First-principles data

crystal; symmetry; system; measured; functional; remark; result
Na5P3O10; C2/c; -; Na5P3O10 (phase not stated): density = 2.55 g/cm³; DFT-r2SCAN; -; "energy above hull 0.0 meV/atom; cohesive energy 4.86 eV/atom; density 2.64 g/cm³"
La6Ir3Sb; P21/m; 193Ir Mössbauer spectrum; -; DFT-r2SCAN; -; mean isomer shift against Ir metal 3.45 mm/s
Ga3CuY2; P3m1, #156; -; -; DFT-r2SCAN; -; "elastic constant (C11) 169 GPa; elastic constant (C12) 53.1 GPa; elastic constant (C13) 53.1 GPa; elastic constant (C33) 108 GPa; elastic constant (C44) 74.4 GPa; elastic constant (C14) 2.5 GPa"
MgCaSi; Pnma, #62; -; -; DFT-r2SCAN; may be too low, without LO-TO splitting; highest phonon frequency 323 cm-1
HfS3; P2_1/m, #11; nitrogen incorporated on the sulfur sublattice, 2e (0.62, 0.25, 0.83), under optimal growth conditions for forming this defect; -; r²SCAN+rVV10 with HSE06 band edges; -; "formation energy with Fermi level at valence band top (charge +1) 2.33 eV; formation energy with Fermi level at valence band top (charge 0) 2.60 eV; formation energy with Fermi level at valence band top (charge -1) 3.82 eV"
Pt2ZnNa2O6; C2/m, #12; -; -; DFT-r2SCAN; -; "highest phonon frequency 633 cm-1; highest longitudinal phonon frequency at gamma 633 cm-1; mean phonon frequency 346 cm-1; Debye temperature of the mean phonon frequency 664 K; widest phonon gap 53 cm-1; zero point energy 64.4 meV/atom"
ordered PbS0.2Se0.4Te0.4; R3m, #160; -; -; DFT-PBEsol; -; lowest optical phonon at the zone centre (negative if imaginary) 30.18 cm⁻¹
Be2PN3; Cmc2_1, #36; beryllium monovacancy; -; r²SCAN with HSE06 band edges; -; emission width at 300 K (electron capture at charge -1) 0.73 eV
CuC10N2H6Br6; P-1, #2; -; -; DFT-HSE06; -; computed least direct gap 2.99 eV
Ga4PtRh2Ru; R-3m, #166; -; -; DFT-r2SCAN; -; states at the Fermi level 0.38 per eV per atom
SnCu2F8; C2/m, #12; -; -; DFT-r2SCAN; -; distance to the next valence band of its spin 0.02 eV
BiRh3Mn2; P-3m1, #164; -; -; vdW-DF-C09; -; magnetic moment 1.52 μB/atom